Calculated properties

crystal & space group & theory & remark & magnetization M [μB/atom] \\
\hline
Rh$_2$CaO$_4$ & Pnma, no. 62 & r2SCAN & - & 0.00 \\
Zn$_5$Sm & P6/mmm, no. 191 & r²SCAN+rVV10 & 4f moments left out & 0.00 \\
1T-PtSe2 & P-3m1 & HSE06+D3 & - & 0.00 \\
LuIn2Al & P4/mmm & r2SCAN & - & 0.00 \\
BeCaLi$_2$N$_2$ & P2$_1$, no. 4 & r2SCAN & - & 0.00 \\
Pt2Ge & Fm-3m & r2SCAN & - & 0.00 \\
PbAu$_2$Mg & P6$_3$/mmc, no. 194 & r2SCAN & - & 0.00 \\
Sn$_7$Hg & P6/mmm, no. 191 & r2SCAN & - & 0.00 \\
Ta$_4$TiC$_5$ & I4/mmm, no. 139 & r2SCAN & - & 0.00 \\
AlTi$_2$Si$_3$ & Amm2, no. 38 & r2SCAN & - & 0.00 \\
La$_3$NaS$_4$ & Pm-3m, no. 221 & r²SCAN+rVV10 & - & 0.00 \\
CuSe$_2$Cl & P2$_1$/c, no. 14 & r²SCAN+rVV10 & - & 0.00 \\